HSE06 run on gallium monophosphide [R-3m], (0001) face, film thickness 19.1 Å finished: vacuum work function = 4.5 eV; vs experimental value: GaP (F-43m): work function 4.8 eV
r²SCAN run on N2Sc3Si [P63/mmc], (10-10) face finished: vacuum work function = 2.9 eV
r²SCAN run on IrLaNdO6Rh [Cm], (010) face finished: vacuum work function = 2.9 eV
optB88-vdW run on Ag4BaMg2Zn [R-3m], (11-20) face, film thickness 11.5 Å finished: vacuum work function = 3.0 eV
r2SCAN+rVV10 run on B1 lanthanum monophosphide, (110) face, LaP termination above LaP finished: vacuum work function = 3.4 eV
r2SCAN+rVV10 run on La3N2Sb [P21/m], (101) face finished: vacuum work function = 2.6 eV
HSE06 run on IrRhCo2 [I-4m2], (100) surface, 3.6 Å film finished: vacuum work function = 4.6 eV
r²SCAN run on SiV2 [Pnma], (100) face, Si termination above V finished: vacuum work function = 4.7 eV